Simulation summary

WC run on cubic Bi1 Ca3 P1 (Pm-3m) finished: cell volume V (Z = 1) = 153.6 Å³
DFT-LDA run on trigonal Br1 I1 Mg1 (P3m1) finished: cell volume V = 85.52 Å³, number of formula units Z = 1